Calculated properties

When CuAsTe in P21/m is calculated with rev-vdW-DF2, the E$_{form}$ is 0.02 eV per atom.
We ran r2SCAN on PaF4 in P213 and found that its atomic volume is 15.2 Å³ per atom.
We ran GLLB-SC on Al2O3 in Cmc21 and found that its effective mass of electrons is 0.50 m_e.
When barium cadmium bromide (Ba$_2$CdBr$_6$) in P$\bar{6}$2m is calculated with r²SCAN+rVV10, the mass per unit volume is 5.35 g/cm3 and the cohesion energy is 3.59 eV per atom.